Calculated properties

We ran r2SCAN meta-GGA on Rh2Ti3 [#123] and found that its unit cell volume (10 atoms) is 151.4 Å³ and its volume per atom is 15.14 Å³. When TaV2MoO6 [R3] is calculated with DFT (PBE) (remark: doubtful), the unit cell volume (hexagonal axes) is 328.7 Å³ and the number of atoms in the cell is 30. We ran DFT (PBEsol) on Ge2BiGaTe5 [Cm] and found that its unit cell volume is 543.3 Å³ and its number of atoms in the cell is 18. When tetragonal CHN [#107] is calculated with r²SCAN+D3(BJ) (remark: doubtful: two programs disagree under rVV10), the unit cell volume (Z = 2) is 77.05 Å³. We ran HSE06 hybrid DFT on Hf2CSb [#194] and found that its unit cell volume is 138.3 Å³ and its number of formula units Z is 2. We ran r²SCAN+U on BeNiAlO4 [Pnma] and found that its unit cell volume is 233.5 Å³, its number of atoms in the cell is 28 and its volume per atom is 8.340 Å³. We ran PET-OMat-S (machine-learned potential) on Al2Mn2V3 [#166] and found that its unit cell volume (hexagonal axes, 21 atoms) is 272.0 Å³ and its volume per atom is 12.95 Å³. When GaPtLi2 [#216] is calculated with DFT (PBEsol), the unit cell volume (16 atoms) is 218.2 Å³ and the volume per atom is 13.64 Å³. When ordered Sn0.5Si2.5N4 [#166] is calculated with revTPSS, the unit cell volume (hexagonal axes) is 384.4 Å³ and the number of atoms in the cell is 42. We ran PET-OMat-S (machine-learned potential) on NbTaC2 [#187] and found that its unit cell volume is 53.24 Å³ and its number of formula units Z is 1. We ran r2SCAN meta-GGA on Al4RuFe3 [#139] and found that its unit cell volume (Z = 2) is 205.3 Å³. When T′-CuLa2O4 is calculated with r2SCAN meta-GGA, the unit cell volume (14 atoms) is 200.8 Å³. When Ta2Hf3S6Se4 [#8] is calculated with r²SCAN+D3(BJ), the unit cell volume is 664.5 Å³ and the number of formula units Z is 2. When Ag3Rb2FrAs2 [#166] is calculated with HSE06 hybrid DFT, the unit cell volume (hexagonal axes) is 770.2 Å³ and the number of atoms in the cell is 24. When Mg2Ca3Ba3 [#12] is calculated with DFT (PBEsol), the unit cell volume is 672.2 Å³ and the number of formula units Z is 2. When C2H8N4O3 [#14] is calculated with PET-OMat-S+D3(BJ) (machine-learned potential), the unit cell volume is 575.8 Å³, the number of formula units Z is 4 and the volume per atom is 8.468 Å³. When FeCaPN [#129] is calculated with MACE-MPA-0 (machine-learned potential), the unit cell volume (8 atoms) is 105.2 Å³. We ran r2SCAN meta-GGA on AlZrGe [#139] and found that its unit cell volume is 214.6 Å³ and its number of atoms in the cell is 12. When Cu2TiSe3 [Cm] is calculated with DFT (PBEsol) (remark: doubtful: it relaxed to a cell whose proportions differ from the given one's by over 8%), the unit cell volume (12 atoms) is 255.0 Å³. We ran PET-OMAD-S (machine-learned potential) on Rb2LiIrI5Br [Cm] and found that its unit cell volume is 736.7 Å³, its number of atoms in the cell is 20 and its volume per atom is 36.84 Å³. When MoRhNi [P63/mmc] is calculated with DFT-LDA (remark: doubtful), the unit cell volume (6 atoms) is 77.13 Å³. When InTh2Sb [#225] is calculated with r²SCAN+rVV10, the unit cell volume is 458.6 Å³ and the number of formula units Z is 4. We ran MACE-MPA-0 (machine-learned potential) on SnPb3MgSe5 [#160] and found that its unit cell volume (hexagonal axes, Z = 3) is 833.1 Å³. When CrSe [#194] is calculated with WC, the unit cell volume is 69.86 Å³ and the number of atoms in the cell is 4.